First-principles data

When NiTiGe [Pnma] is calculated with LDA, the conventional cell volume is 156.3 Å³, the number of formula units Z is 4 and the volume per atom is 13.02 Å³.